Calculated properties

tetragonal LiFeI4 (I-4, tetragonal) | PET-OMat-S (machine-learned potential) | volume of the conventional unit cell (12 atoms): 519.9 Å³
tetragonal Tl4SnTe2Se (I4cm, tetragonal) | r2SCAN meta-GGA | volume of the conventional unit cell: 1043 Å³ | number of formula units Z: 4
Ta2NbRu6Pt3 (C2/m) | DFT (PBEsol) | volume of the conventional unit cell (24 atoms): 348.9 Å³
β-tin-type indium monoantimonide (I-4m2, tetragonal) | r2SCAN meta-GGA | volume of the conventional unit cell (Z = 2): 110.3 Å³
AgH (P63mc) | optB88-vdW | volume of the conventional unit cell: 47.09 Å³ | number of formula units Z: 2
Ti2F3I3 (Amm2) | HSE06+D3 (remark: doubtful: it relaxed to a cell whose proportions differ from the given one's by over 8%) | volume of the conventional unit cell: 473.5 Å³ | number of formula units Z: 2 | volume per atom: 29.59 Å³
hexagonal Li6CuAl (P-6m2, hexagonal) | r2SCAN meta-GGA (remark: doubtful) | volume of the conventional unit cell: 129.6 Å³ | number of atoms in the cell: 8
A15 vanadium-gallium | r2SCAN meta-GGA | volume of the conventional unit cell: 111.7 Å³ | number of formula units Z: 2 | volume per atom: 13.96 Å³
trigonal AgPbScF6 (P-31c, trigonal) | r2SCAN meta-GGA | volume of the conventional unit cell (Z = 2): 298.6 Å³
orthorhombic Zr3B4 (Immm, orthorhombic) | DFT (PBEsol) | volume of the conventional unit cell: 165.7 Å³ | number of formula units Z: 2 | volume per atom: 11.83 Å³
Ir2NiCu (I4/mmm) | MACE-MPA-0 (machine-learned potential) | volume of the conventional unit cell: 104.1 Å³ | number of formula units Z: 2 | volume per atom: 13.01 Å³
tetragonal Ta2HgAs (P4/nmm, tetragonal) | r²SCAN+rVV10 | volume of the conventional unit cell: 156.1 Å³ | number of atoms in the cell: 8
cubic ZrCdZn2 (F-43m, cubic) | r2SCAN meta-GGA | volume of the conventional unit cell: 284.3 Å³ | number of formula units Z: 4 | volume per atom: 17.77 Å³
Sn2Ge3Te5 (C2/m) | DFT (PBEsol) | volume of the conventional unit cell: 556.4 Å³ | number of atoms in the cell: 20
monoclinic ordered Sn0.25Si0.25Ge0.5 (Cm, monoclinic) | RPBE | volume of the conventional unit cell: 430.5 Å³ | number of atoms in the cell: 16
cubic Au2Sn (Fm-3m, cubic) | SCAN | volume of the conventional unit cell (Z = 4): 259.2 Å³
orthorhombic InB4Sb5 (Imm2, orthorhombic) | DFT (PBEsol) | volume of the conventional unit cell (20 atoms): 407.5 Å³ | volume per atom: 20.37 Å³
Sn3GeO8 (P3221) | r2SCAN meta-GGA | volume of the conventional unit cell (36 atoms): 568.8 Å³ | volume per atom: 15.80 Å³
trigonal Ba3CaSn2O9 (P-3m1, trigonal) | vdW-DF2 | volume of the conventional unit cell: 247.0 Å³ | number of atoms in the cell: 15
Hf2VC3 (P-3m1) | DFT (PBEsol) | volume of the conventional unit cell: 66.14 Å³ | number of atoms in the cell: 6 | volume per atom: 11.02 Å³
GeSi4C5 (P3m1) | GFN1-xTB (tight binding) | volume of the conventional unit cell (10 atoms): 114.9 Å³
hexagonal Ti2SiC (P63/mmc, hexagonal) | r2SCAN meta-GGA | volume of the conventional unit cell: 102.9 Å³ | number of formula units Z: 2 | volume per atom: 12.86 Å³
Cu2CdSiS4 (Pmn21) | AM05 | volume of the conventional unit cell: 300.5 Å³ | number of formula units Z: 2
CuHg2BS4 (I-4) | r2SCAN meta-GGA | volume of the conventional unit cell (Z = 2): 307.6 Å³
tetragonal BaMnAl6 (P4/mmm, tetragonal) | r2SCAN meta-GGA | volume of the conventional unit cell (Z = 1): 168.5 Å³
monoclinic TaO(PO4) (tantalum oxide phosphate) (P21/c, monoclinic) | r2SCAN meta-GGA | volume of the conventional unit cell: 355.9 Å³ | number of formula units Z: 4
orthorhombic ZrGeSeTe3 (Cmc21, orthorhombic) | r²SCAN+D3(BJ) | volume of the conventional unit cell: 698.0 Å³ | number of atoms in the cell: 24
β-NiGa | revPBE | volume of the conventional unit cell (2 atoms): 25.34 Å³
tetragonal MgGa8 (I4/mmm, tetragonal) | vdW-DF3-opt2 | volume of the conventional unit cell (Z = 2): 332.7 Å³
monoclinic MgSn3PbSe5 (Cm, monoclinic) | HSE06 hybrid DFT | volume of the conventional unit cell (20 atoms): 532.4 Å³
cubic CdScPdNi (F-43m, cubic) | WC | volume of the conventional unit cell (Z = 4): 253.6 Å³
tetragonal CaPdRuSi2 (I-4m2, tetragonal) | r2SCAN meta-GGA | volume of the conventional unit cell: 168.9 Å³ | number of atoms in the cell: 10 | volume per atom: 16.89 Å³